First-principles data

Q: What does r2SCAN with HSE06 band edges give for Si vacancy in Ru2HfSi [Fm-3m] (in the growth that favours it most) (remark: further charges may be stable)?
A: The formation energy at the VBM for charge state -4 is 2.32 eV.

Task: estimate the DFT (r2SCAN) result for LaHfCu10 intermetallic [Pmmm, #47].
Answer: imaginary dielectric function ε2 (interband only) at 3 eV 11 and imaginary dielectric function ε2 (interband only) at 5 eV 7.0

Q: What does r2SCAN+rVV10 give for the trigonal Ti2O(0001)/cubic Nb3Pt(110) interface?
A: The work of interfacial separation is 4.89 J/m^2, the shortest nearest-neighbour distance across the interface is 2.49 angstrom and the contact potential difference Φ(Ti2O) − Φ(Nb3Pt) is -0.14 eV.

Q: What does hybrid DFT (HSE06) give for MnGa2S4 [I-4] (+1.5% biaxial strain in the (001) plane)?
A: The relative change in the (001) interplanar spacing is -1.709 %.

Q: What does r2SCAN+rVV10 give for the gallium hafnium telluride GaHf2Te4 [C2/m, #12]?
A: The hyperbolic bandwidth is 0.17 eV and the avg. Im ε_inter for λ from 800 to 2500 nm is 5.6.

Task: estimate the DFT (r2SCAN) result for Ca3NiPd [P21/m].
Answer: hyperbolic bandwidth 0.00 eV and avg. Im ε_inter for λ from 800 to 2500 nm 35

Q: What does DFT (r2SCAN) give for Cu5Zn2Al2 intermetallic [C2/m, #12]?
A: The hyperbolic bandwidth is 0.00 eV and the avg. Im ε_inter for λ from 800 to 2500 nm is 24.

Task: estimate the r2SCAN+rVV10 result for Rb2LaPaSe4 [P2/m].
Answer: mean atoms-in-molecules (AIM) basin volume for Rb 28.6 Å³, mean atoms-in-molecules (AIM) basin volume for La 22.6 Å³, mean atoms-in-molecules (AIM) basin volume for Pa 23.5 Å³ and mean atoms-in-molecules (AIM) basin volume for Se 38.9 Å³

Q: What does DFT (r2SCAN) give for higher manganese silicide Mn4Si7 (ε = +1.6% along [001], all other strain components zero) (remark: doubtful)?
A: The harmonic average of the effective mass of holes over crystal directions is 2.044 m0.

Q: What does r2SCAN+rVV10 give for ordered Sn0.5Ge0.5As [C2/m, #12]?
A: The B0 is 34 GPa.

Task: estimate the DFT (r2SCAN) result for Nb2V3Fe [R-3m] (+3% biaxial strain in the (0001) plane).
Answer: lowest Γ-point phonon frequency excluding acoustic modes (imaginary reported as negative) 118.3 1/cm

Task: estimate the DFT (r2SCAN) result for PrB2C2 [P4/mbm, #127].
Answer: a-axis resistivity at 300 K 15 μΩ-cm and resistivity parallel to c at 300 K 18 μΩ-cm